Calculated properties

At the r2SCAN level, CaYAuSe3 (calcium yttrium gold selenide) (P21/m, monoclinic) shows a states at the Fermi level of 0.009 per eV per atom.
At the LDA level, Ga2BPAs2 (Imm2) (+3% biaxial strain in the (001) plane) shows a calculated band gap of 0.2 eV.
According to HSE06, magnesium incorporated on the copper sublattice (Mg_Cu) in B2 Cu2 S3 Se1 (C2, monoclinic) has a transition level above valence band (+1/-1) of 2.18 eV and a transition level below conduction band (+1/-1) of 0.39 eV.
According to r2SCAN, Li3PtO4 (P2/c) has a volume of 9 Å³ per atom.
According to r2SCAN, NiPtGe (nickel platinum germanide) (P4/nmm, tetragonal) has a states at Fermi level with spin-orbit coupling of 0.13 per eV per atom.
At the r²SCAN+rVV10 level, Fm-3m Pt(100) on Pca21 PtGeSe(010) (remark: this method failed a lab check: work of separation) shows a work of separation of 2.21 J/m².
According to r2SCAN, a dilute Pd impurity in hexagonal close-packed zirconium (remark: it replaces Zr) has a heat of solution from its element of -0.53 eV, a heat of solution at saturation of 0.94 eV, a change of volume of -12.2 Å³ per solute atom and a strongest binding with a neighbouring vacancy of 0.17 eV.
At the r2SCAN level, intermetallic Mg2AgGa (P4/mmm, tetragonal) shows a colour CIELAB (L*) of 92, a colour CIELAB (a*) of 5, a colour CIELAB (b*) of 3 and a colour CIELAB (C*) of 6.
At the r2SCAN level, As1 O6 Sr2 Y1 (R-3, rhombohedral) shows an electron effective mass of 0.57 electron masses.
At the r2SCAN level, YbNi4B (ytterbium nickel boride) (P6/mmm, hexagonal) shows a states at the Fermi level of 1.06 per eV per atom.
According to r²SCAN+D3(BJ), CdZn3Se4 (R3m) (-1.2% biaxial strain in the (11-20) plane) has an energy relative to the unstrained cell of 2.396 meV/atom and a mean in-plane stress, positive in tension of -1.351 GPa.
According to r²SCAN+rVV10, nickel monoaluminide (110)/lanthanum oxide (0001) (remark: this method failed a lab check: a work of adhesion's change between two substrates) has a work of separation of 1.05 J/m², a work of adhesion (at most twice the metal's surface energy) of 1.05 J/m² and a contact angle of 118 degrees.
According to r2SCAN, YMnAl5 (P4/mmm) (remark: With all its spins parallel, the crystal lies 35 meV per spin above this order in r2SCAN, which is far less than in the model. So its spins don't follow the model, and none of these values can be relied on) has a mean spins with what they induce (Mn) of 2.42 μB.
According to r²SCAN+rVV10, Cs2PbSnTe4 (cesium lead tin telluride) (P-1, triclinic) has a density of 5.18 g/cm³, an energy above competing phases of 49 meV/atom and a cohesive energy of 3.00 eV/atom.
At the r2SCAN level, BaMg2GaSi (barium magnesium gallium silicide) (I4mm, tetragonal) shows a resistivity at 300 K (a) of 18 μΩ cm and a resistivity at 300 K (c) of 38 μΩ cm.
At the r2SCAN level, glaserite-type Cs3NaMo2O8 shows a nearest neighbours (Mo–O) of 1.75 Å, a nearest neighbours (Na–O) of 2.53 Å and a nearest neighbours (Cs–O) of 2.91 Å.
According to r²SCAN+rVV10, rhombohedral Zr3O (10-11) on top of tetragonal Ba2OTe (001) has a shortest distance across of 2.90 Å and an interface dipole of 1.08 eV.
According to optB88-vdW, RbZnP (rubidium zinc phosphide) (P63/mmc, hexagonal) has an electron effective mass of 0.10 electron masses.
According to r2SCAN, RhAl3S6 (rhodium aluminum sulfide) (R-3, rhombohedral) (-0.8% uniaxial strain along [0001]) has a mean transverse strain of 0.177 %.
According to PBEsol, MgGaF5 (magnesium gallium fluoride) (P-1, triclinic) (remark: doubtful) has a lowest optical phonon at the zone centre (negative if imaginary) of -141.7 cm⁻¹.
According to r2SCAN, intermetallic Y5Ru4Pt (P4/mmm, tetragonal) has a mean Bader basin volume (Y) of 14.3 Å³, a mean Bader basin volume (Ru) of 25.0 Å³ and a mean Bader basin volume (Pt) of 26.4 Å³.
At the r²SCAN+U level, Mo3 O14 P2 Sr1(0 0 1) surface (P21/m, monoclinic) (outermost layer O, subsurface O and O, from the bulk band edges) shows a surface ionization energy of 6.9 eV.
According to r2SCAN, intermetallic ZrNi4Ru (F-43m, cubic) has a Curie temperature of 395 K, a mean field temperature of 508 K, a Curie Weiss temperature of 443 K and a magnon bandwidth of 732 meV.
At the r2SCAN level, K3 O8 P2 Pu1 (P21/m, monoclinic) shows an energy above hull of 0.0 meV/atom, a cohesive energy of 5.27 eV/atom, a density of 4.56 g/cm³ and a formation energy with spin-orbit coupling of -2.737 eV/atom.
According to r²SCAN with HSE06 band edges, Si vacancy in Lu2Si2O7 (C2/m) (in the growth that favours it most) has a formation energy with Fermi level in mid gap of 6.19 eV.
According to r²SCAN+U, CdVF6 (cadmium vanadium fluoride) (P-1, triclinic) has a bulk over shear modulus of 1.23, a longitudinal sound speed of 3.12 km/s, a transverse sound speed of 1.95 km/s, a mean sound speed of 2.15 km/s, a Debye temperature of 267 K and a minimum lattice thermal conductivity of 0.68 W/(m K).
According to r²SCAN+rVV10, S2 Se4 Sn2 W1 (P3m1, trigonal) has a bulk modulus of 38 GPa.
According to r²SCAN+rVV10, rhombohedral KPrO2 (10-14) on top of cubic Cu3VS4 (100) has a shortest distance across of 1.82 Å.
According to r2SCAN, Pd5CuAg4 (P4/mmm) (on the lattice of Pd5CuIn4) (remark: doubtful) has a density of states within about 0.2 eV of the Fermi level of 0.433 states/eV per atom.
According to PET-OMat-S (machine-learned potential), Co1 Fe4 Mn2 Ni2 Pd3 (Pmm2, orthorhombic) has a volume of 13 Å³ per atom.
According to r²SCAN+rVV10, P4/nmm LaCuOSe(102) on Pnnm In4Se3(010) has a work of separation of 0.51 J/m², a shortest distance across of 2.99 Å and an interface dipole of -0.71 eV.
At the r2SCAN level, H24 K2 Mg7 Na6 Zn1 (R-3, rhombohedral) shows a formation energy of -0.3 eV per atom.